In₂BP₂As (space group P3m1) by LAK -> unit cell volume (6 atoms) 136.6 Å³, volume per atom 22.77 Å³